First-principles data

Q: What does PBEsol+DMFT give for intermetallic MnMoCo2 (P4/mmm)?
A: The electronic heat capacity coefficient γ is 26.192 mJ/(mol K²).

Task: estimate the PBEsol+DMFT result for PdNi3 (R-3m).
Answer: electronic heat capacity coefficient γ 96.68 mJ/(mol K²)

Q: What does PBEsol+DMFT give for intermetallic La2NiLiSn4 (Amm2) (same cell size and shape as La2NiLiGe4)?
A: The electronic heat capacity coefficient γ is 6.728 mJ/(mol K²).

Task: estimate the PBEsol+DMFT result for intermetallic CoNb (Pm-3m).
Answer: electronic heat capacity coefficient γ 25.58 mJ/(mol K²)

Task: estimate the PBEsol+DMFT result for CdNiSnSe4 (I-4) (remark: not the ground state).
Answer: electronic heat capacity coefficient γ 41.965 mJ/(mol K²)

Task: estimate the PBEsol+DMFT result for LaRhGa4SiGe (P4mm).
Answer: electronic heat capacity coefficient γ 4.016 mJ/(mol K²)

Q: What does PBEsol+DMFT give for intermetallic Nb10SnPb (C2/m) (uniaxial strain ε = -2.25% along [100])?
A: The electronic heat capacity coefficient γ is 27.64 mJ/(mol K²).

Q: What does PBEsol+DMFT give for intermetallic TiHfIn (P4/nmm)?
A: The electronic heat capacity coefficient γ is 7.560 mJ/(mol K²).